First-principles data

r2SCAN+SOC gives Pd2B (Pnnm) a volume of the unit cell of 76.12 Å³ and a number of formula units Z of 2.

DFT-r2SCAN gives Ba2 Ge1 O6 Pb1 (P4/mmm) a volume of the unit cell (Z = 1) of 139.0 Å³ and a volume per atom of 13.90 Å³.

HSEsol gives Ag2 C1 F6 O2 Ru1 (P-1) a volume of the unit cell (12 atoms) of 205.7 Å³ and a volume per atom of 17.14 Å³.

DFT-HSE06 gives CaCdLaAg (P4mm) a volume of the unit cell (Z = 1) of 114.6 Å³.

PET-OMAD-S (machine-learned potential) gives C1 Si3 Sn2 (Cm) a volume of the unit cell (Z = 2) of 240.7 Å³.

DFT-r2SCAN gives Cu2 Ni2 Zn7 (Imm2) a volume of the unit cell of 282.3 Å³, a number of formula units Z of 2 and a volume per atom of 12.83 Å³.

rVV10 predicts that Cl1 I2 Lu1 (P2$_{1}$/m) has a volume of the unit cell (Z = 2) of 273.0 Å³.

DFT-r2SCAN gives Hg3 S1 Te4 Zn2 (Cm) a volume of the unit cell of 616.1 Å³ and a number of formula units Z of 2.

DFT-r2SCAN gives Ga1 I1 Mn1 Se2 (P2/m) a volume of the unit cell (Z = 1) of 136.5 Å³.

DFT-r2SCAN predicts that Cd3 Hg2 S4 Se1 (R3m) has a volume of the unit cell (hexagonal axes, 30 atoms) of 789.6 Å³.

DFT-r2SCAN gives ZrTiFeAl3 (R3m) (remark: doubtful) a volume of the unit cell (hexagonal axes) of 289.3 Å³ and a number of atoms in the cell of 18.

optB88-vdW predicts that 1T-niobium(IV) selenide (P-3m1) has a volume of the unit cell (3 atoms) of 66.68 Å³.

DFT-r2SCAN gives SrNiZn3 (Cmcm) a volume of the unit cell of 364.2 Å³ and a number of formula units Z of 4.

DFT-r2SCAN gives N18 Na3 Ti14 (P-31m) a volume of the unit cell of 365.4 Å³ and a number of formula units Z of 1.

DFT-r2SCAN predicts that S2 Sn1 Sr1 (P2$_{1}$/m) has a volume of the unit cell of 214.2 Å³ and a number of formula units Z of 2.

PET-OMAD-S (machine-learned potential) predicts that Mg5 Zn1 (Amm2) has a volume of the unit cell (Z = 2) of 247.8 Å³.

SOGGA gives Cd4 Rh1 Y1 (F-43m) a volume of the unit cell (Z = 4) of 469.0 Å³.

PET-OMat-S (machine-learned potential) predicts that Hf1 N1 Sc1 Zr2 (Cmc2$_{1}$) has a volume of the unit cell of 380.6 Å³ and a number of atoms in the cell of 20.

DFT-PBEsol predicts that thallous telluride (Tl$_{2}$Te) (P-3m1) has a volume of the unit cell (3 atoms) of 101.0 Å³ and a volume per atom of 33.66 Å³.

DFT (LDA) predicts that Al2 As8 Ga5 In1 (Cm) has a volume of the unit cell of 731.4 Å³ and a number of formula units Z of 2.

MACE-MPA-0 (machine-learned potential) predicts that Cd5SeTe4 (I4/mmm) has a volume of the unit cell of 560.9 Å³, a number of formula units Z of 2 and a volume per atom of 28.05 Å³.

WC gives As3 Ga4 P1 (P-43m) a volume of the unit cell (8 atoms) of 179.0 Å³.

DFT-r2SCAN gives Ge2 Ru2 Th1 (I4/mmm) a volume of the unit cell (10 atoms) of 182.3 Å³.

r2SCAN+D3 predicts that B2 ScPt has a volume of the unit cell (2 atoms) of 34.82 Å³.